DFT results

1. Y₆NiIr₅ [Cmmm]: DFT (r2SCAN) density of states at the Fermi energy 0.37 per eV per atom
2. Ca₄AuIn [P2₁/m]: DFT (r2SCAN) L* value 82, CIE 1976 a* coordinate -1, yellowness (b*) 3, chroma in the CIE L*a*b* colour space 3
3. Tl₂MnF₄ [I4/mmm]: r2SCAN+U shifted to the HSE06 gap photon energy hν at the 1 per micron onset of direct absorption 4.10 eV, calculated absorption threshold measured from the band-gap energy 0.60 eV, photon energy hν at the 10 per micron onset of direct absorption 5.24 eV, direct-transition absorption coefficient α(589 nm) 0.00 per μm, limiting efficiency of a 0.5-micrometre-thick solar cell based on the direct absorption spectrum 0.2 %
4. arsenic replacing silicon at the interface between NiSi(001) and Si(001), 0.56×10¹⁴ atoms/cm²: DFT (r2SCAN) (remark: an idealized interface; this method failed its lab check) n-SBH shift relative to the undoped interface -0.06 eV